Calculated properties

- orthorhombic VNi$_{5}$Ir$_{6}$ in Immm, orthorhombic: DFT (r2SCAN) ρ × λ (worst axis) 10.6 ×10⁻¹⁶ Ω m², spin polarization of the current -5 %
- tetragonal Ti$_{2}$Mn$_{2}$RuIrSi$_{2}$ in P-4m2, tetragonal: DFT (r2SCAN) ρ × λ (worst axis) 23.3 ×10⁻¹⁶ Ω m², spin polarization of the current -71 %
- rhombohedral Sr$_{2}$LaZn$_{9}$ in R-3m, rhombohedral: DFT (r2SCAN) ρ × λ (worst axis) 19.0 ×10⁻¹⁶ Ω m²
- La2Zn7In in P-4m2: DFT (r2SCAN) ρ × λ (worst axis) 19.0 ×10⁻¹⁶ Ω m²
- orthorhombic Cu$_{2}$Au$_{5}$Al in Pbam, orthorhombic: DFT (r2SCAN) ρ × λ (worst axis) 11.5 ×10⁻¹⁶ Ω m²
- orthorhombic SrAg$_{2}$GeTe$_{4}$ in I222, orthorhombic: r2SCAN+rVV10 ρ × λ (worst axis) 341 ×10⁻¹⁶ Ω m²
- PdCu2Zn4 in I4/mmm: DFT (r2SCAN) ρ × λ (worst axis) 10.1 ×10⁻¹⁶ Ω m²
- tetragonal Pd$_{2}$AgAl$_{3}$ in P4/mmm, tetragonal: DFT (r2SCAN) ρ × λ (worst axis) 12.0 ×10⁻¹⁶ Ω m²
- tetragonal Sr$_{2}$Rh$_{4}$InAs$_{3}$ in P-4m2, tetragonal: DFT (r2SCAN) ρ × λ (worst axis) 31.6 ×10⁻¹⁶ Ω m²
- monoclinic Sc$_{4}$AsP$_{2}$S in P2/m, monoclinic: DFT (r2SCAN) ρ × λ (worst axis) 22.7 ×10⁻¹⁶ Ω m²
- Y5Pd2Sn in I4/mcm: DFT (r2SCAN) ρ × λ (worst axis) 30.8 ×10⁻¹⁶ Ω m²
- tetragonal TiNbPt$_{2}$ in P4/mmm, tetragonal: DFT (r2SCAN) ρ × λ (worst axis) 8.73 ×10⁻¹⁶ Ω m², spin polarization of the current 4 %
- monoclinic Co$_{2}$Ni$_{5}$Pt$_{2}$ in C2/m, monoclinic: DFT (r2SCAN) ρ × λ (worst axis) 9.95 ×10⁻¹⁶ Ω m², spin polarization of the current 52 %
- tetragonal MgTa$_{2}$Rh$_{3}$ in P4/mmm, tetragonal: DFT (r2SCAN) ρ × λ (worst axis) 16.2 ×10⁻¹⁶ Ω m²
- monoclinic LaZnIn$_{4}$ in P2$_{1}$/m, monoclinic: DFT (r2SCAN) ρ × λ (worst axis) 17.7 ×10⁻¹⁶ Ω m²
- La2MgAs2 in P4/mbm: r2SCAN+rVV10 ρ × λ (worst axis) 102 ×10⁻¹⁶ Ω m²